Simulation summary

Calculations on KIrAsO6 (P312) with r2SCAN shifted to the HSE06 gap yield a computed offset of the absorption onset above the band gap of 0.02 eV, an optical absorption edge at 10 μm⁻¹ (direct transitions only) of 1.92 eV, an α_dir(589 nm) of 11 per μm and an ideal PCE at 0.5 μm absorber thickness (direct transitions only) of 29.6 %.

Calculations on conduction-band electrons in half-Heusler ScPtBi with r2SCAN+SOC (remark: The undoped crystal's own electrons and holes change the coefficient by 10 μV/K or more up to 10¹⁹ per cm³ at 300 K, up to 10²⁰ at 600 K and up to 10²⁰ at 900 K, and the second set's often at heavier doping and lower temperature too. Those values hang on the gap, and on giving electrons and holes the same relaxation time. HSE06 gives these bands no gap) yield a maximum power factor divided by relaxation time at 300 K of 9.8 ×10¹⁰ W/(m K² s), a maximum power factor divided by relaxation time at 600 K of 35 ×10¹⁰ W/(m K² s) and a maximum power factor divided by relaxation time at 900 K of 65 ×10¹⁰ W/(m K² s).